When Mn4Co3Al (Im-3m, #229) is calculated with a learned potential, the height above the crystal of the lowest other structure that a search finds, as a learned potential, and not DFT, relaxes both is -29 meV per atom.
We ran a learned potential on KMn4NCl6 (F-43m, #216) and found that its height above the crystal of the lowest other structure that a search finds, as a learned potential, and not DFT, relaxes both is -32 meV per atom.